compound, space group, theory, remark, result, experiment
trigonal TiCr2CN2, P3m1, DFT-r2SCAN, -, D_calc 6.156 g/cc; average distance from each atom to its closest neighbor 2.030 Å; a-axis lattice constant 2.742 Å; c lattice constant 7.950 Å; average Cr-site bond length (6 nearest neighbors) 2.019 Å, -
Ba2Sc8Mg3Ir5, I4/mmm, DFT-r2SCAN, -, D_calc 6.74 g/cc; energy relative to the most stable decomposition products 101 meV atom⁻¹; E_coh per atom 4.88 eV atom⁻¹; total density of states (TDOS) at E_F 0.64 per eV per atom, -
orthorhombic W5O12F2, Cmmm, DFT-r2SCAN, -, D_calc 7.21 g/cc; energy relative to the most stable decomposition products 145 meV atom⁻¹; E_coh per atom 6.20 eV atom⁻¹; total density of states (TDOS) at E_F 0.31 per eV per atom, -
orthorhombic titanium osmium boride (Ti3OsB4), Pmmm, DFT-r2SCAN, -, D_calc 7.80 g/cc; energy relative to the most stable decomposition products 11 meV atom⁻¹; E_coh per atom 6.89 eV atom⁻¹; total density of states (TDOS) at E_F 0.19 per eV per atom, -
sulvanite-type copper tantalum telluride, -, r²SCAN+rVV10, -, D_calc 7.13 g/cc; energy relative to the most stable decomposition products -70 meV atom⁻¹; E_coh per atom 4.14 eV atom⁻¹, -
cubic Ni-Hg compound NiHg4, Im-3m, DFT-r2SCAN, -, D_calc 12.75 g/cc; E_coh per atom 1.31 eV atom⁻¹; total density of states (TDOS) at E_F 0.25 per eV per atom, -
orthorhombic strontium nickel antimonide (Sr4Ni3Sb), Pmm2, DFT-r2SCAN, -, D_calc 4.811 g/cc; average distance from each atom to its closest neighbor 2.768 Å; a-axis lattice constant 4.396 Å; lattice parameter b 4.655 Å; c lattice constant 10.94 Å; average Sb-site bond length (2 nearest neighbors) 2.516 Å, -
cubic Ac-Hg-In compound AcHg2In, Fm-3m, r²SCAN+rVV10, -, D_calc 11.37 g/cc; energy relative to the most stable decomposition products -8 meV atom⁻¹; E_coh per atom 2.54 eV atom⁻¹; total density of states (TDOS) at E_F 0.30 per eV per atom, -
InGeSbTe4, Pnma, DFT-r2SCAN, -, D_calc 5.89 g/cc; energy relative to the most stable decomposition products 55 meV atom⁻¹; E_coh per atom 2.73 eV atom⁻¹, InGeSbTe4 (trigonal): density = 6.4722 g/cm³ (X-ray density from lattice parameters)
amorphous Si48Ba29Nb23 oxide, -, r²SCAN+rVV10, a learned potential made the glass, material density 3.917 g/cc; E 55.163 GPa; avg. CN of cations 5.395; mean bond length 2.197 Å; formation energy -3.079 eV atom⁻¹, -
Mg3GeTe, P3m1, r²SCAN+rVV10, -, D_calc 3.66 g/cc; energy relative to the most stable decomposition products 115 meV atom⁻¹; E_coh per atom 2.91 eV atom⁻¹, -
Li6Cd2ZnSi3Se12, Pc, r²SCAN+rVV10, -, D_calc 4.03 g/cc; energy relative to the most stable decomposition products 3 meV atom⁻¹; E_coh per atom 3.50 eV atom⁻¹, -